Within r²SCAN+rVV10, Ba2ClInS3 [Amm2] is found to have a unit cell volume of 412.7 Å³, a number of formula units Z of 2 and a volume per atom of 29.48 Å³.
Within MACE-MPA-0+D3(BJ) (machine-learned potential), Ca2ClInO3 [P4/nmm] is found to have a conventional cell volume (14 atoms) of 225.7 Å³.
MnNi7 [Fm-3m] was studied in DFT (r2SCAN), where its unit cell volume (Z = 4) equals 346.4 Å³.
rock-salt IK was studied in DFT (PBE), where its cell volume equals 370.5 Å³, its number of atoms in the cell equals 8 and its volume per atom equals 46.31 Å³.